Formula; Symmetry; Case; Functional; Remark; Result
intermetallic Li₂MgPd₄Al; R3̄m, #166; -; r2SCAN meta-GGA; -; "colour CIELAB (L*) 84; colour CIELAB (a*) 0.00; colour CIELAB (b*) 5; colour CIELAB (C*) 5"
melt-quenched amorphous Si-Ti-Nb-O (cation ratio Si:Ti:Nb = 61:30:9); -; -; r2SCAN+rVV10; a learned potential made the glass; "harmonic heat capacity (500 K) 0.853 J/(g K); harmonic heat capacity (600 K) 0.901 J/(g K)"
silver lead telluride (Ag₂PbTe₃); Cm, #8; -; HSE06 hybrid DFT; -; density of states within about 0.4 eV of the Fermi level 0.231 states/eV per atom
ZrTi3Ru4; Pmmm; -; r2SCAN meta-GGA; -; "elastic constant (C11) 416 GPa; elastic constant (C12) 115 GPa; elastic constant (C13) 117 GPa; elastic constant (C22) 354 GPa; elastic constant (C23) 181 GPa; elastic constant (C33) 351 GPa"
CoNi2Cu2Al5; P4mm; (110) surface, 8.2 Å film; HSE06 hybrid DFT; -; calculated band gap 0.0 eV
demicheleite-(Cl) (BiSCl); Pnma; Sb substituting for S, 12.5% Sb; DFT-LDA; -; "net spin moment of the cell 1 μB; largest spin moment on one atom 0.222 μB"
amorphous cobalt-zirconium-iron-boron (56 at.% Co, 17 at.% Zr, 12 at.% Fe and 15 at.% B); -; -; r2SCAN meta-GGA; a learned potential made the glass; "harmonic heat capacity (100 K) 0.221 J/(g K); harmonic heat capacity (150 K) 0.299 J/(g K); harmonic heat capacity (200 K) 0.344 J/(g K); harmonic heat capacity (250 K) 0.371 J/(g K); harmonic heat capacity (300 K) 0.388 J/(g K); harmonic heat capacity (400 K) 0.408 J/(g K)"
thallium tin telluride (Tl₂SnTe₅); I4/mcm, #140; -; r2SCAN+rVV10; -; "nearest neighbours (Sn–Te) 2.80 Å; nearest neighbours (Te–Te) 3.01 Å; nearest neighbours (Tl–Te) 3.52 Å"